Computed values

[r2SCAN with HSE06 band edges] Mo3Ag on amorphous Al2O3 (remark: a learned potential made the glass; doubtful): φBp = 4.38 eV
[r2SCAN with HSE06 band edges] largely disordered Sc3W on amorphous ZrO2 (remark: a learned potential made the glass; doubtful): φBp = 4.355 eV
[r2SCAN with hybrid band edges] film of a-Nb2Ti2O9 on GaN (remark: a learned potential made the glass): hole injection barrier = 1.409 eV
[r2SCAN with hybrid band edges] film of a-Zr0.6Ga0.4O1.1N0.47 on 4H-SiC (remark: a learned potential made the glass): hole injection barrier = 1.102 eV
[r2SCAN with HSE06 band edges] largely disordered PbRh/a-ZrO2 stack, with 4.5 O/nm² at the interface (remark: a learned potential made the glass; doubtful): φBp = 2.696 eV
[r2SCAN+rVV10 with HSE06 band edges] Pm-3m NiAl(110) on Fm-3m PbS(100) (remark: this method failed a lab check: a barrier's change between two metals on one substrate): φBp = 0.38 eV
[r2SCAN+rVV10 with HSE06 band edges] film of rhombohedral Pt2Te3(0001) on cubic Bi4Si3O12(110) (remark: this method failed a lab check: a barrier's change between two metals on one substrate): φBp = 3.08 eV
[r2SCAN with hybrid band edges] film of a-Si0.9Ta0.1O1.25N0.53 on 4H-SiC (remark: a learned potential made the glass): hole injection barrier = 1.155 eV